Simulation summary

Calculations on Ti5W4Os3Cu6 in P4mm, #99 with DFT (PBE) yield a formation energy of -0.3 eV per atom.